Au4Lu in I4/m was studied in DFT-PBEsol, where its cell volume per atom equals 18.0 Å³ per atom. AlCoLa2O6 in R-3 (T = 600 K) was studied in r2SCAN+U, where its a-axis lattice thermal conductivity of a single 100 nm grain equals 2.5 W m⁻¹ K⁻¹, its grain-interior phonon thermal conductivity parallel to b at 100 nm grain size equals 2.5 W m⁻¹ K⁻¹ and its phonon thermal conductivity in the c direction inside one 100 nm grain equals 3.1 W m⁻¹ K⁻¹. Within DFT-r2SCAN, SnRhCu2 in P4/mmm is found to have a cell volume per atom of 14.2 Å³ per atom. GaPdCoMn in F-43m was studied in DFT-r2SCAN, where its net magnetization equals 1.14 T and its spin polarisation P(E_F) equals 36 %.